Simulation summary

YGaAl6N8 in C2/m; PBEsol; volume of the unit cell (Z = 2) 299.8 Å³
monoclinic Ag2NiSn in Pm; PBEsol; volume of the unit cell (Z = 2) 130.5 Å³